Computed values

Ga2 Ir3 La1 in P6/mmm by r²SCAN -> density 13.40 g/cm³, energy above competing phases -41 meV/atom, cohesive energy 5.91 eV/atom, states at Fermi level 0.56 per eV per atom
Ca2PI in R-3m by r²SCAN -> density 3.33 g/cm³, energy above competing phases -61 meV/atom, cohesive energy 3.85 eV/atom
Ag2MoO4 in Pnma by r2SCAN+rVV10 -> density 6.12 g/cm³, energy above competing phases 20 meV/atom, cohesive energy 4.70 eV/atom; vs expt.: Ag2MoO4 (Fd-3m): density 6.18 g/cm³
scandium monosilicate in P2_1/c by r²SCAN -> density 3.71 g/cm³, energy above competing phases 28 meV/atom, cohesive energy 6.91 eV/atom; vs expt.: Sc2SiO5 (C2/c): density 3.49 g/cm³
Ca2 Ga1 Si3 in Fmmm by r²SCAN -> density 3.12 g/cm³
Nb1 O12 P2 S1 Sc1 in Cc by r²SCAN -> density 2.84 g/cm³
Ga1 P1 S1 Zn1 in R3m by HSE06+D3 -> density 4.13 g/cm³, energy above competing phases 250 meV/atom
amorphous antimony-tellurium-selenium (41 at.% Sb, 9 at.% Te and 50 at.% Se) by r2SCAN+rVV10 (remark: a learned potential made the glass) -> density 5.334 g/cm³, Young's modulus 19.7 GPa, mean coordination 2.57, mean bond length 2.687 Å, formation energy -0.163 eV/atom
amorphous Si31.9Na2.8O65.3 by r2SCAN+rVV10 (remark: a learned potential made the glass) -> density 2.211 g/cm³, Young's modulus 67.135 GPa, mean coordination of the cations 4.014, mean bond length 1.684 Å, formation energy -2.941 eV/atom
CaIn2Sn2 in P-3m1 by r²SCAN -> density 5.654 g/cm³, mean distance to the nearest neighbour 2.975 Å, lattice constant a 4.726 Å, lattice constant c 7.699 Å, mean distance from the Sn site to its 7 nearest neighbours 3.088 Å
Al1 Ba2 Bi1 Se2 Te3 in P2_1/c by r²SCAN -> density 5.55 g/cm³, energy above competing phases 35 meV/atom, cohesive energy 3.77 eV/atom
Al1 Cu1 Pd2 in Fm-3m by r²SCAN -> density 9.260 g/cm³, mean distance to the nearest neighbour 2.605 Å, lattice constant a 6.015 Å, mean distance from the Al site to its 8 nearest neighbours 2.605 Å
SrZn2MoN4 in P4/nmm by r²SCAN -> density 5.57 g/cm³, energy above competing phases 191 meV/atom, cohesive energy 4.11 eV/atom, states at Fermi level 0.16 per eV per atom
Cr7 Ga2 Te16 in R-3m by r2SCAN+rVV10 -> density 6.22 g/cm³, cohesive energy 3.21 eV/atom, states at Fermi level 0.214 per eV per atom
Ba5 Sb2 Te1 in Cmcm by r2SCAN+rVV10 -> density 5.25 g/cm³, energy above competing phases 56 meV/atom, cohesive energy 3.73 eV/atom, states at Fermi level 0.67 per eV per atom
La3 Pb1 Ru1 in Pnma by r²SCAN -> density 7.79 g/cm³, energy above competing phases -20 meV/atom, cohesive energy 4.78 eV/atom, states at Fermi level 0.81 per eV per atom